First-principles data

compound, space group, system, functional, remark, result
P63/mmc Be(0001) on Pm-3m SrZrO3(100), -, -, r2SCAN+rVV10, this method failed a lab check: work of separation, interface separation energy 1.23 J m-2
orthorhombic CsAgCdO2, #67, -, DFT (r2SCAN), -, E_f -0.95 eV per atom
Li2Fe5(PO4)4, P-1, -, r2SCAN+U, -, E_f -2.23 eV per atom
monoclinic KPuO4, #15, -, DFT (r2SCAN), -, distance to the convex hull 30 meV per atom; atomization energy per atom 4.97 eV per atom; volumetric mass density 6.00 g/cm^3; formation enthalpy with spin-orbit coupling -2.470 eV per atom
monoclinic GaSbI, #12, -, r2SCAN+rVV10 shifted to the HSE06 gap, -, "calculated absorption onset relative to the band gap 0.31 eV; photon energy at which the direct absorption coefficient reaches 10 μm⁻¹ 2.16 eV; linear absorption coefficient (direct transitions, 589 nm) 7.5 per μm; ideal solar cell efficiency for a 0.5 μm thick absorber with direct absorption only 25.7 %"
C10H16ClNO, P21, -, r2SCAN+rVV10, -, volume 9.0 Å³ per atom
rhombohedral Sc5Al2, #166, -, DFT (r2SCAN), -, wavelength of the dip in R(λ) 720 nm; reflectivity at the dip wavelength 50 %
monoclinic Ni2Pt8Cu, #12, -, DFT (r2SCAN), -, ω_p 3.58 eV; Fermi velocity v_F (rms) 2.91 ×10⁵ m/s; electrical resistivity times electron MFP 13.3 ×10⁻¹⁶ Ω m²; smallest intraband plasma frequency 3.20 eV; largest principal value of ω_p 3.85 eV; resistivity × MFP along the best axis 10.9 ×10⁻¹⁶ Ω m²
orthorhombic Y3SbTe2, #71, -, hybrid DFT (HSE06), -, calculated SOC-corrected band gap 0.00 eV
cubic CuCr2S4, #227, (100) slab, RPBE, -, E_ads(H) from RPBE -0.25 eV; RPBE adsorption energy of OH 0.54 eV; energy of adsorption of H minus that of OH using the Hammer–Hansen–Nørskov revised PBE (RPBE) functional -0.79 eV
cubic Ag(111)/hexagonal BaNiO3(10-10) stack, -, -, r2SCAN+rVV10 with HSE06 band edges, this method failed a lab check: a barrier's change between two metals on one substrate, Schottky barrier to the conduction band 0.49 eV; Schottky barrier to the valence band 2.70 eV
"amorphous SiBON (29 at.% Si, 11.3 at.% B, 29.3 at.% O and 30.5 at.% N)", -, -, r2SCAN+rVV10, a learned potential made the glass, longitudinal sound velocity v_l 8.06 km/s; shear wave speed 4.57 km/s
rhombohedral MgPt2Zn2Ga2, #166, -, DFT (r2SCAN), -, calculated E_g 0.00 eV
rhombohedral LaMgPd4Sb2, #166, -, DFT (r2SCAN), "metallic, and in good metals electrons carry most of the heat", Pugh's ductility index (B/G) 3.62; longitudinal wave speed c_L 3.96 km/s; transverse elastic wave velocity v_t 1.78 km/s; average acoustic velocity 2.01 km/s; T_Debye 221 K; lower limit of lattice thermal conductivity 0.57 W m-1 K-1
La3PSe2, C2/c, -, r2SCAN+rVV10, -, "ε″ (interband, 0.5 eV) 14; ε″ (interband, 0.75 eV) 2.8; ε″ (interband, 1 eV) 1.3; ε″ (interband, 1.25 eV) 0.86; ε″ (interband, 1.5 eV) 0.72; ε″ (interband, 2 eV) 1.2"
Cd2SeTe, P-4m2, "neutral Se-on-Te antisite, 32-atom cell, from the pure elements", DFT (PBEsol), -, defect formation energy -0.38 eV